Computed values

With DFT (r2SCAN), we obtain for the (11-21) surface of Ca3Mg3AlSi2 (space group P-62m) (remark: on the CaSi side of (11−21), nearest to Mg and Si) a final-state energy for H2 dissociation onto adjacent sites (r2SCAN) of -1.26 eV.